Task: estimate the r2SCAN meta-GGA result for LuPt2Si2 (I4/mmm) (on the lattice of LuCr2Si2).
Answer: mean density of states in a window of roughly ±0.2 eV centred on EF 0.382 states/eV per atom

Task: estimate the r2SCAN+rVV10 result for amorphous Ge0.42S0.35Se0.23 (remark: a learned potential made the glass).
Answer: vibrational specific heat (harmonic, T = 100 K) 0.250 kJ/(kg K), vibrational specific heat (harmonic, T = 150 K) 0.314 kJ/(kg K), vibrational specific heat (harmonic, T = 200 K) 0.350 kJ/(kg K), vibrational specific heat (harmonic, T = 250 K) 0.371 kJ/(kg K), vibrational specific heat (harmonic, T = 300 K) 0.383 kJ/(kg K) and vibrational specific heat (harmonic, T = 400 K) 0.397 kJ/(kg K)

Task: estimate the r2SCAN meta-GGA result for NiBaGe (P213, cubic).
Answer: average QTAIM atomic volume of Ba 27.0 Å^3, average QTAIM atomic volume of Ni 18.8 Å^3 and average QTAIM atomic volume of Ge 24.9 Å^3

Q: What does r2SCAN+U+rVV10 give for Fe2K3Cl9 (P-3m1, trigonal)?
A: The bulk-to-shear modulus ratio is 1.93, the longitudinal sound velocity vL is 4.10 km/s, the transverse sound velocity is 2.27 km/s, the mean acoustic wave velocity is 2.53 km/s, the Debye temperature θD is 259 K and the minimum phonon thermal conductivity is 0.57 W m⁻¹ K⁻¹.

Q: What does rVV10 give for SnSi7C2 (Cm) (remark: doubtful: it includes the strain energy of another functional's geometry)?
A: The ΔHf is 0.26 eV/atom.

Q: What does r2SCAN+rVV10 with HSE06 band edges give for Se vacancy in Ag3SbSe4 (Pmn21) (site 4b at 0.25 0.62 0.5, in the growth that favours it most) (remark: further charges may be stable; From another starting structure this defect rearranged the whole cell, so a lower form exists, its energies are upper limits, and its levels may be wrong)?
A: The formation energy at the VBM for charge state 0 is 0.77 eV.

Task: estimate the r2SCAN meta-GGA result for Zr3AgS6 (R-3, rhombohedral).
Answer: n(Ag 4d) per atom summed over filled states 9.8, centre of gravity of the occupied Ag 4d states with respect to the Fermi energy -4.49 eV, n(Zr 4d) per atom summed over filled states 2.7, n(S 3p) per atom summed over filled states 4.6 and centre of gravity of the occupied S 3p states with respect to the Fermi energy -4.01 eV

Task: estimate the r2SCAN+U result for MnB2F8 (Pnma, orthorhombic).
Answer: me* (DOS) 17 m0, 300 K effective density of conduction-band states NC 1.8e+21 cm^-3, energy offset of the next same-spin conduction band 0.00 eV, effective hole mass 17 m0, mh* (DOS) 18 m0 and valence-band effective DOS at 300 K 1.9e+21 cm^-3

Q: What does r2SCAN meta-GGA give for Ni2Zn2Al (Imma) (remark: metallic, and in good metals electrons carry most of the heat)?
A: The bulk-to-shear modulus ratio is 1.67, the longitudinal sound velocity vL is 5.33 km/s, the transverse sound velocity is 3.07 km/s, the mean acoustic wave velocity is 3.41 km/s, the Debye temperature θD is 429 K and the minimum phonon thermal conductivity is 1.1 W m⁻¹ K⁻¹.

Q: What does r2SCAN+rVV10 give for Sn6NiTm2(131) surface (Cmmm, orthorhombic) (ISPIN = 1)?
A: The work function is 4.16 eV.

Task: estimate the r2SCAN meta-GGA result for RuN2 (Pnnm) (at 600 K).
Answer: 100 × F_cubic/F_harmonic at classical thermal displacements 21, 100 × τ_4ph⁻¹/τ_total⁻¹ for heat-carrying modes 10 and tunnelling contribution as a percentage of thermal conductivity 2

Q: What does r2SCAN meta-GGA give for Mg4Ag2Ga3 (C2/m)?
A: The ΔHf is -0.10 eV/atom.